First-principles data

Q: What does DFT (r2SCAN) give for monoclinic GdAsO$_{3}$ in P2$_{1}$/c?
A: The energy above hull is 43 meV/atom, the cohesive energy is 5.63 eV/atom and the density is 7.17 g/cm³.

Q: What does r2SCAN+U give for orthorhombic Ti$_{2}$CaO$_{4}$ in Pmmn?
A: The electrons per atom (filled shells, Ti 3d) is 2.2, the band centre from the valence band top (filled shells, Ti 3d) is -3.56 eV, the electrons per atom (filled shells, O 2p) is 5.1 and the band centre from the valence band top (filled shells, O 2p) is -4.93 eV.

Task: estimate the DFT (r2SCAN) result for rhombohedral In$_{3}$GdO$_{6}$ in R3.
Answer: calculated least direct gap 2.54 eV

Task: estimate the DFT-LDA result for alpha-GeSe in Pnma (-1% uniaxial strain along [010]).
Answer: lowest optical phonon at the zone centre (negative if imaginary) 33.92 cm⁻¹

Q: What does DFT (r2SCAN) give for the hexagonal In$_{3}$Ni$_{2}$Sc$_{3}$(11$\bar{2}$1) surface in P$\bar{6}$2m (NM calculation)?
A: The surface energy is 1.24 J/m2.

Q: What does r2SCAN+rVV10 give for triclinic Re$_{3}$TlSe$_{4}$Cl$_{2}$ in P$\bar{1}$?
A: The nearest neighbours (Re–Cl) is 2.42 Å, the nearest neighbours (Re–Se) is 2.51 Å and the nearest neighbours (Tl–Cl) is 3.07 Å.

Task: estimate the DFT (r2SCAN) result for Mn3InO6 in Ia-3.
Answer: calculated band gap 0.99 eV

Task: estimate the DFT-LDA result for trigonal Lu$_{3}$C in P$\bar{3}$m1.
Answer: volume 21.0 Å³/atom